Computed values

[r2SCAN+rVV10] orthorhombic Na₂RbI₃ (Immm): electric field gradient Vzz at Rb = 0.174 ×10²¹ V/m², Rb-site field-gradient asymmetry parameter = 0.86, size of the Rb NMR quadrupolar coupling CQ = 0.562 MHz, highest Rb NQR frequency = 0.314 MHz, electric field gradient Vzz at Na = 0.49 ×10²¹ V/m², Na-site field-gradient asymmetry parameter = 0.50